Calculated properties

PBEsol, quasi-harmonic to first order, at constant pressure gives MnP-type WP [No. 62] a heat capacity at constant pressure at 300 K by PBEsol of 44.6 J/(mol K). DFT (PBEsol) gives Ga$_4$SbP$_3$ [No. 215] an average linear thermal expansion coefficient at 300 K of 5.652 ×10⁻⁶ K⁻¹, a mean Gruneisen parameter ⟨γ⟩ (300 K) of 0.739, a heat capacity at 300 K under constant pressure of 180.48 J/(mol K) and an absolute entropy at 298.15 K of 236.72 J/(mol K). PBEsol, harmonic gives BaPbTeO$_6$ [No. 149] a S$_{vib}$ (298 K, PBEsol) of 214.2 J/(mol K), a lowest cell-doubling zone-boundary phonon frequency from PBEsol (imaginary frequencies given as negative) of 30 1/cm, a highest Γ-point phonon frequency without LO-TO splitting (PBEsol) of 645 1/cm, an average phonon frequency (PBEsol) of 324 1/cm, a phonon zero-point energy (ZPE) with the PBEsol functional of 60.2 meV atom⁻¹ and an upper bound over lower bound of the lowest phononic bandgap from DFT-PBEsol (taken as 1 without a gap) of 1.12. DFT (PBEsol) gives delafossite CuInO$_2$ (at a pressure of 1.5 GPa) an absolute entropy at 298.15 K of 96.36 J/(mol K). DFT (PBEsol) predicts that TiTaCN [No. 123] has a lowest q = 0 optical phonon frequency ν$_{opt}$ (minus sign if imaginary) of 216.5 1/cm, an average linear thermal expansion coefficient at 300 K of 6.073 ×10⁻⁶ K⁻¹, a linear thermal expansivity normal to the c-axis at 300 K of 5.923 ×10⁻⁶ K⁻¹, a CTE ∥ c at 300 K of 6.374 ×10⁻⁶ K⁻¹, a mean Gruneisen parameter ⟨γ⟩ (300 K) of 1.939 and a heat capacity at 300 K under constant pressure of 74.88 J/(mol K). PBEsol+DMFT at 600 K with a fixed double counting predicts that the sodium cobalt sulfide NaCo₂S₂ [I4/mmm, No. 139] (double counting: fixed, kelvin: 600) has a proportion of states on the magnetic ions at the poorer edge of the DMFT band gap, defined as 0 if the gap is absent or set by a broad band of 0.0 % and an electronic heat capacity coefficient by DMFT of 94.0 mJ/(mol K²). PBEsol, harmonic predicts that LiLaTiO$_4$ [No. 82] has an upper bound over lower bound of the lowest phononic bandgap from DFT-PBEsol (taken as 1 without a gap) of 1.13, a phonon zero-point energy (ZPE) with the PBEsol functional of 67.2 meV atom⁻¹ and a S$_{vib}$ (298 K, PBEsol) of 141.4 J/(mol K). PBEsol, harmonic predicts that BaCuSb [P63/mmc] has a maximum phonon frequency (PBEsol) of 179 1/cm, a PBEsol minimum phonon frequency ω$_{min}$ (negative if imaginary, otherwise set to 0) of 0 1/cm, a softest optical mode frequency at q = 0 in GGA-PBEsol (negative if unstable) of 63 1/cm, an isochoric heat capacity at T = 298 K from harmonic lattice dynamics (DFT-PBEsol) of 73.2 J/(mol K), a mean vibration frequency ⟨ω⟩ of antimony atoms with the PBEsol functional of 108 1/cm and a single-axis r.m.s. vibration amplitude of antimony at 298 K calculated with the PBEsol functional of 0.097 Å. As measured, ScN (Fm-3m) has a linear thermal expansion coefficient of 8.1 10⁻⁶/K (Debye-Scherrer X-ray diffraction), a heat capacity of 37 J/(mol K) and a standard entropy of 30 J/(mol K). PET-OMAD-S (machine-learned potential) gives h-ScN [P63/mmc] an average linear thermal expansion coefficient at 300 K of 6.125 ×10⁻⁶ K⁻¹, a mean Gruneisen parameter ⟨γ⟩ (300 K) of 1.271, a heat capacity at 300 K under constant pressure of 37.42 J/(mol K) and an absolute entropy at 298.15 K of 30.42 J/(mol K). PBEsol+DMFT at 600 K with a fixed double counting predicts that NiCoFe2Se8 [P21/c] (double counting: fixed, kelvin: 600) has a proportion of states on the magnetic ions at the poorer edge of the DMFT band gap, defined as 0 if the gap is absent or set by a broad band of 0.0 % and an electronic heat capacity coefficient by DMFT of 50 mJ/(mol K²). PBEsol, harmonic, at constant volume gives TiNbSn [No. 62] (element: Sn) an isochoric heat capacity at T = 298 K from harmonic lattice dynamics (DFT-PBEsol) of 69.9 J/(mol K). Experimentally, MgTiO3 (R-3) has a linear thermal expansion coefficient of 9.2 10⁻⁶/K (313 to 673 K, commercial dielectric ceramic grade), a heat capacity of 91.9 J/(mol K) (298 K) and a standard entropy of 74.56 J/(mol K) (298.15 K, low-temperature calorimetry). DFT (PBEsol) predicts that geikielite (MgTiO$_3$) has a lowest q = 0 optical phonon frequency ν$_{opt}$ (minus sign if imaginary) of 223.6 1/cm, an average linear thermal expansion coefficient at 300 K of 8.052 ×10⁻⁶ K⁻¹, a mean Gruneisen parameter ⟨γ⟩ (300 K) of 1.389, a heat capacity at 300 K under constant pressure of 92.90 J/(mol K) and an absolute entropy at 298.15 K of 75.10 J/(mol K).